Compound & Symmetry & System & Method & Remark & Result & measured \\
\hline
B$_2$O$_6$PdSn & P$\bar{1}$, no. 2 & - & r2SCAN & - & K$_0$ 140 GPa & - \\
FeNaO$_2$ & Pna2$_1$, no. 33 & - & r2SCAN & - & E$_{form}$ -1.81 eV atom⁻¹ & formation enthalpy -698.3 kJ/mol, or -1.809 eV/atom (orthorhombic, 298 K) \\
wolframite-type MgMoO$_4$ & - & p-type carriers & r2SCAN with spin–orbit coupling & - & Seebeck coefficient at 900 K and a carrier concentration of 1e+18 cm⁻³ 853 uV/K; Seebeck coefficient at 900 K and a carrier concentration of 1e+19 cm⁻³ 654 uV/K; Seebeck coefficient at 900 K and a carrier concentration of 1e+20 cm⁻³ 456 uV/K; Seebeck coefficient at 900 K and a carrier concentration of 1e+21 cm⁻³ 258 uV/K & - \\
CoCuO$_7$P$_2$ & P1, no. 1 & - & r2SCAN+U and HSE06 & - & maximum longitudinal piezoelectric stress coefficient 1.09 C/m²; highest electromechanical coupling constant K² (thickness mode) 6.2 %; highest transverse thin-film piezoelectric coefficient e$_{31}$,f 2.57 C/m² & - \\
Cl$_8$InPb$_2$Tl & P2/m, no. 10 & - & HSE06 & - & calculated band gap 3.20 eV & - \\
Br$_6$CaCsEr & P312, no. 149 & - & r2SCAN+rVV10 & - & magnitude of C$_Q$(Ca) 0.090 MHz; max. NQR freq. (Ca) 0.019 MHz; electric field gradient V$_{zz}$ at Br -7.10 ×10²¹ V/m²; bromine electric field gradient (EFG) asymmetry parameter 0.98; magnitude of C$_Q$(Br) 53.0 MHz; max. NQR freq. (Br) 30.5 MHz & - \\
MoIr5 & P-62m & - & r2SCAN & - & bandwidth of hyperbolic dispersion 0.00 eV; avg. Im ε$_{inter}$ for λ from 800 to 2500 nm 71 & - \\
AgBiF$_6$Zn & P$\bar{3}$1c, no. 163 & - & r2SCAN & - & 4d-projected electron count per Ag site in the occupied bands 10; centroid of the occupied Ag 4d PDOS (E$_{VBM}$ = 0) -0.60 eV; 6s-projected electron count per Bi site in the occupied bands 1.9; centroid of the occupied Bi 6s PDOS (E$_{VBM}$ = 0) -8.42 eV; 6p-projected electron count per Bi site in the occupied bands 0.9; centroid of the occupied Bi 6p PDOS (E$_{VBM}$ = 0) -5.13 eV & - \\
BCGePTi$_4$ & P3m1, no. 156 & 1/1 SL & r2SCAN & - & cell volume per atom 13.5 Å^3/atom & - \\
Mo$_3$Ti & P2$_1$/m, no. 11 & - & r2SCAN & - & unscreened free-carrier plasma energy ħω_p 5.48 eV; minimum Drude plasma frequency over polarization directions 5.04 eV; lowest plasmon energy 11.15 eV; −Re(ε)/Im(ε) at a wavelength of 633 nm 0.09; percentage of solar radiation absorbed by an opaque slab 34 %; light transmittance τ$_v$ of a 10 nm layer 14 % & - \\
Lu$_2$O$_6$W & P2/c, no. 13 & O-site Cl, Wyckoff site 4g, x = 0.35, y = 0.03, z = 0.07 & r2SCAN with HSE06 band edges & further charges may be stable & no-phonon line energy for hole trapping by the defect in charge state 0 3.85 eV; Franck–Condon relaxation energy on hole trapping by the 0 charge state 0.87 eV; mean phonon energy of the q → q + 1 hole-capture transition with q = 0 77 meV; Huang–Rhys factor S (lower bound, hole capture, q = 0) 11.3; classical hole capture barrier from the configuration coordinate diagram (initial charge 0) 2.56 eV; E$_{em}$ (radiative h⁺ capture, initial charge 0) 2.98 eV & - \\
Rb3NiO2 & P41212 & - & r2SCAN & - & elastic modulus c$_{11}$ 48.2 GPa; elastic modulus c$_{12}$ 24.8 GPa; elastic modulus c$_{13}$ 13.4 GPa; elastic modulus c$_{33}$ 28.0 GPa; elastic modulus c$_{44}$ 8.2 GPa; elastic modulus c$_{66}$ 21.3 GPa & - \\
MnMo$_3$Zr$_2$ & R$\bar{3}$m, no. 166 & - & r2SCAN & - & K$_0$ 168 GPa & - \\
alpha-quartz GeO2 & P3121 & Si on Ge's site next to Y on Ge's site & r2SCAN & Si_Ge–Y_Ge can rearrange into a lower defect; the host may rearrange around Si_Ge–Y_Ge(+2); Y_Ge can rearrange into a lower defect; the host may rearrange around Y_Ge(+2); a lower state of Y_Ge(+2) may be missing & pair binding energy (Si$_{\mathrm{Ge}}^{×}$ + Y$_{\mathrm{Ge}}^{••}$ -> (Si$_{\mathrm{Ge}}$–Y$_{\mathrm{Ge}}$)$^{••}$, positive means attraction) 0.11 eV & - \\
Fe$_4$Ga$_3$Ti & Pmmm, no. 47 & - & r2SCAN & - & ρλ product along the least favorable axis 19.2 ×10⁻¹⁶ Ω m²; spin polarization of the current 56 % & - \\
SmRuAsO & P4/nmm & - & r2SCAN & - & interband ε$_2$ at 0.5 eV 2.4; interband ε$_2$ at 0.75 eV 4.6; interband ε$_2$ at 1 eV 4.6; interband ε$_2$ at 1.25 eV 4.7; interband ε$_2$ at 1.5 eV 4.1; interband ε$_2$ at 2 eV 15 & - \\